DFT results

Sc4ZnC2Pb (P-6m2) / GGA-PBEsol / unit cell volume: 140.4 Å³ / number of formula units Z: 1
Cu3TaTe4 (P-43m) / GGA-PBEsol / conventional cell volume (Z = 1): 201.5 Å³
VNbC2 (P-6m2, no. 187) / MACE-MPA-0 (machine-learned potential) (remark: doubtful: it relaxed to a cell whose proportions differ from the given one's by over 8%) / volume of the unit cell: 40.71 Å³ / number of formula units Z: 1
Ga2AlN3 (P63mc, no. 186) / PET-OMat-S (machine-learned potential) / conventional cell volume: 136.5 Å³ / number of atoms in the cell: 12 / volume per atom: 11.37 Å³
In2GaAl3N6 (P3m1, no. 156) / r²SCAN / cell volume (Z = 1): 146.7 Å³ / volume per atom: 12.22 Å³
MgCd2Zn3O6 (C222, no. 21) / PET-MAD-S 1.6 (machine-learned potential) / volume of the conventional unit cell: 315.0 Å³ / number of atoms in the cell: 24
SnGe4Pb (P3m1, no. 156) / r²SCAN / volume of the conventional unit cell (6 atoms): 166.8 Å³ / volume per atom: 27.80 Å³
Mn3FeSnSb3 (C2/c, no. 15) / r²SCAN / unit cell volume (Z = 4): 664.6 Å³ / volume per atom: 20.77 Å³
NdRuO3 (Pm-3m, no. 221) / GGA-PBE / volume of the unit cell: 61.99 Å³ / number of atoms in the cell: 5
Sc2InBN4 (P3m1, no. 156) / PET-OMAD-S (machine-learned potential) / unit-cell volume (8 atoms): 101.2 Å³
Lu2GeTe (I-42d, no. 122) / r²SCAN / volume of the conventional unit cell: 567.2 Å³ / number of formula units Z: 4
LiNi2Si (Fm-3m, no. 225) / GGA-PBEsol / unit cell volume: 164.3 Å³ / number of atoms in the cell: 16 / volume per atom: 10.27 Å³